VBSe$_3$ (No. 148) (at a temperature of 300 K) was studied in r2SCAN+rVV10 (remark: metallic, and in good metals electrons carry most of the heat; the lattice part leaves out scattering by electrons, so may be too high), where its lattice thermal conductivity equals 6.5 W m-1 K-1, its lattice contribution to thermal conductivity in the isotopically pure limit equals 6.7 W m-1 K-1, its κ$_L$ at 100 nm grain size equals 4.4 W m-1 K-1, its phonon thermal diffusivity equals 3.4 mm²/s, its C$_V$ per unit volume equals 1.91 MJ/(m³ K) and its heat-capacity-weighted anharmonic phonon linewidth as a percentage of frequency equals 1.1. Within DFT-r2SCAN, BaCa$_3$F$_8$ (No. 221) (at a temperature of 300 K) is found to have a lattice thermal conductivity of 2.5 W m-1 K-1, a lattice contribution to thermal conductivity in the isotopically pure limit of 2.5 W m-1 K-1, a κ$_L$ at 100 nm grain size of 2.0 W m-1 K-1, a phonon thermal diffusivity of 0.99 mm²/s, a C$_V$ per unit volume of 2.48 MJ/(m³ K) and a heat-capacity-weighted anharmonic phonon linewidth as a percentage of frequency of 6.8. Within r2SCAN+rVV10, Ba$_4$Te$_3$Se (No. 47) (at a temperature of 600 K) is found to have a lattice thermal conductivity along the a axis of 2.0 W m-1 K-1, a κ$_L$,b of 2.1 W m-1 K-1 and a lattice thermal conductivity along the c axis of 2.0 W m-1 K-1. Within DFT-r2SCAN, K2PtS2 (Immm) (at 300 K) is found to have a lattice thermal conductivity along the a axis of 8.0 W m-1 K-1, a κ$_L$,b of 1.8 W m-1 K-1 and a lattice thermal conductivity along the c axis of 1.8 W m-1 K-1.